First-principles data

r²SCAN+rVV10 gives Ir(111) on ZrO2(−111) (baddeleyite structure) (remark: this method failed a lab check: a work of adhesion's change between two substrates) a work of separation of 1.45 J m⁻², a metal–substrate work of adhesion W<sub>a</sub> (not exceeding 2σ_metal) of 1.45 J m⁻² and a Young contact angle θ<sub>Y</sub> of 120 degrees.
r²SCAN+rVV10 gives C9H6OS [Pc] a S quadrupolar coupling constant C<sub>Q</sub> (absolute value) of 27.6 MHz and a highest S NQR frequency of 15.1 MHz.
r²SCAN predicts that cubic Li<sub>2</sub>PdIn [F-43m] has a cell volume per atom of 16 Å³/atom.
r²SCAN gives rhombohedral PdPtCuAg [R3m] an elastic modulus c<sub>11</sub> of 282 GPa, an elastic modulus c<sub>12</sub> of 134 GPa, an elastic modulus c<sub>13</sub> of 119 GPa, an elastic modulus c<sub>33</sub> of 272 GPa, an elastic modulus c<sub>44</sub> of 39.9 GPa and an elastic modulus c<sub>14</sub> of -8.9 GPa.
r²SCAN predicts that cubic Al<sub>2</sub>NbVO<sub>8</sub> [F-43m] (superlattice period 1 + 1) (remark: doubtful) has an effective mass of electrons of 6.46 m_e.
r²SCAN + SOC predicts that CB electrons in tetragonal La<sub>2</sub>MgO<sub>4</sub> [I4/mmm] has a maximum PF/τ at 300 K of 3.2 ×10¹⁰ W/(m K² s), a maximum PF/τ at 600 K of 8.8 ×10¹⁰ W/(m K² s) and a maximum PF/τ at 900 K of 16 ×10¹⁰ W/(m K² s).
r²SCAN gives Na2ScF5 [Cmcm] a ΔE<sub>hull</sub> of 29 meV atom⁻¹, a cohesive energy of 4.94 eV per atom and a mass density of 2.48 g/cm3.
r²SCAN predicts that orthorhombic MoNiIr [Imm2] has an ε′(633 nm) of -0.48 and an absorptive part ε<sub>2</sub> of the complex permittivity for 633 nm light of 39.
r²SCAN+rVV10 predicts that amorphous SiO<sub>2</sub>–La<sub>2</sub>O<sub>3</sub> (76.5 mol% SiO<sub>2</sub>, 23.5 mol% La<sub>2</sub>O<sub>3</sub>) (remark: a learned potential made the glass) has a ρ of 4.14 g/cm3.
r²SCAN gives tetragonal Ti<sub>4</sub>WCo<sub>5</sub> [P4/mmm] a logarithmic volume derivative of the magnetic moment of 1.64 and a bulk modulus under hydrostatic loading of 178 GPa.
r²SCAN+rVV10 predicts that triclinic C<sub>2</sub>H<sub>9</sub>N<sub>5</sub>O<sub>7</sub> [P-1] has a K/μ of 2.73, a v<sub>l</sub> of 4.74 km/s, a speed of sound (transverse waves) of 2.35 km/s, a mean sound speed of 2.64 km/s, a Debye temperature θ<sub>D</sub> of 391 K and a minimum lattice contribution to the thermal conductivity of 1.3 W/m-K.
HSE06 predicts that a (10-11) slab of trigonal BaCaMgF<sub>6</sub> [P-31c] (terminated by F (out of BaF<sub>2</sub>) over Mg and F, from the bulk band edges) has a surface electron affinity χ of 1.1 eV.
r²SCAN gives hexagonal Sc<sub>2</sub>PdAl<sub>3</sub> [P6<sub>3</sub>/mmc] a PDOS(E<sub>F</sub>) of scandium 3d orbitals per eV per atom of Sc of 1.17, a PDOS(E<sub>F</sub>) of palladium 4d orbitals per eV per atom of Pd of 0.27 and a PDOS(E<sub>F</sub>) of aluminum 3p orbitals per eV per atom of Al of 0.21.
PBEsol predicts that rhombohedral InSbF<sub>6</sub> [R-3] (remark: doubtful: two programs disagree under PBEsol) has an orientationally averaged effective hole mass (harmonic average) of 3.571 m_e.
r²SCAN predicts that tetragonal La<sub>2</sub>Pd<sub>4</sub>AlSn<sub>3</sub> [P-4m2] has an ε′(633 nm) of -3.2 and an absorptive part ε<sub>2</sub> of the complex permittivity for 633 nm light of 14.
r²SCAN gives cubic NbPt<sub>6</sub>Ga [Fm-3m] a compression modulus of 256 GPa.